* Ta3W2Ni (space group Cmmm, No. 65): PBEsol unit cell volume (12 atoms) 190.1 Å³
* YbCd2P2 (space group P-3m1, No. 164): MACE-MPA-0 (machine-learned potential) volume of the unit cell (5 atoms) 112.8 Å³, volume per atom 22.56 Å³
* Nb2C (niobium subcarbide) (space group P-3m1, No. 164): HISS volume of the unit cell (3 atoms) 41.41 Å³, volume per atom 13.80 Å³
* β-trisilicon tetranitride (space group P63/m, No. 176): r2SCAN conventional cell volume (14 atoms) 145.5 Å³
* NaLaPI (space group P4/mmm, No. 123): PBE volume of the conventional unit cell (Z = 1) 121.5 Å³
* YGa3O6 (space group R3): MACE-MPA-0+D3(BJ) (machine-learned potential) cell volume (hexagonal axes) 326.0 Å³, number of atoms in the cell 30
* ReVS3Te (space group P3m1, No. 156): LDA unit cell volume 109.0 Å³, number of atoms in the cell 6
* AlB2-type thorium disilicide: r²SCAN0 unit-cell volume (Z = 1) 60.75 Å³
* Ba2TiTaO6 (space group Fm-3m, No. 225): WC cell volume V 526.4 Å³, number of atoms in the cell 40, volume per atom 13.16 Å³
* BaPtInSn2 (space group Imm2): r²SCAN+SOC cell volume V 270.4 Å³, number of atoms in the cell 10, volume per atom 27.04 Å³
* Cs2CdZrS4 (space group Fddd, No. 70): r²SCAN+rVV10 unit cell volume 2154 Å³, number of formula units Z 8
* cubic zirconium oxide sulfide: HSE06 unit-cell volume 185.2 Å³, number of formula units Z 4
* NbN (space group Fm-3m): PBE unit cell volume (Z = 4) 86.29 Å³
* LaPd2Bi2 (space group P4/nmm, No. 129): r2SCAN unit cell volume (10 atoms) 249.1 Å³
* BeI2Cl4 (space group P-4, No. 81): rev-vdW-DF2 cell volume 270.4 Å³, number of atoms in the cell 7, volume per atom 38.63 Å³
* K2Ni3F8 (space group R-3m, No. 166): r²SCAN+U cell volume (hexagonal axes) 581.1 Å³, number of formula units Z 3